When Li3Bi (space group #194) is calculated with LDA, the conventional cell volume (Z = 2) is 157.7 Å³ and the volume per atom is 19.72 Å³. We ran r2SCAN on BaMn2H2 (space group #12) and found that its unit-cell volume (Z = 2) is 178.6 Å³. When Pb3MgS4 (space group Cmmm) is calculated with r2SCAN, the volume of the unit cell is 391.5 Å³ and the number of atoms in the cell is 16. When CsCdMnCl5 (space group #15) is calculated with r2SCAN+U+rVV10, the cell volume V is 953.0 Å³ and the number of atoms in the cell is 32.